DFT results

- V₂B (#140), at 5 GPa: PET-OMAD-S (machine-learned potential) V/N 10.0 Å³/atom